DFT results

- cubic LaCu₃Co₄O₁₂ (Im-3): r²SCAN+U distance to the next valence band 0.00 eV
- ErSeF (Pnma): r2SCAN meta-GGA distance to the next valence band 0.01 eV
- Ca4BiI5 (C2/m): r²SCAN+rVV10 distance to the next valence band 0.54 eV
- orthorhombic SrPdS₂ (Cmcm): r2SCAN meta-GGA distance to the next valence band 0.35 eV
- triclinic Cs₂LiNbS₄ (P-1): r²SCAN+rVV10 distance to the next valence band 0.00 eV
- rhombohedral Cs₂PbTa₆Cl₁₈ (R-3): r2SCAN meta-GGA distance to the next valence band 1.07 eV
- K2Te2O5 (P21/c): r2SCAN meta-GGA distance to the next valence band 0.00 eV
- LiErW2O8 (P2/c): r2SCAN meta-GGA distance to the next valence band 0.00 eV
- orthorhombic FrK₃S₂ (Pmc2₁): r²SCAN+rVV10 distance to the next valence band 0.08 eV
- tetragonal AgAlI₄ (I-4): r²SCAN+rVV10 distance to the next valence band 0.00 eV
- triclinic C₁₀H₁₂O₄ (P-1): r²SCAN+rVV10 distance to the next valence band 0.26 eV
- trigonal Ba₂H₃Br (P-3m1): r2SCAN meta-GGA distance to the next valence band 2.26 eV
- IrSe2 (Pnma): r2SCAN meta-GGA distance to the next valence band 0.00 eV
- monoclinic LiTlY₂Cl₈ (P2/m): r²SCAN+rVV10 distance to the next valence band 1.22 eV
- Na3Dy2BiTe6 (C2/m): r²SCAN+rVV10 distance to the next valence band 0.00 eV
- SrAg2Te2 (P-3m1): r²SCAN+rVV10 distance to the next valence band 0.00 eV